Simulation summary

PBE run on LaCo2Ni3 (space group P6/mmm) finished: net magnetic moment = 0.63 μB per atom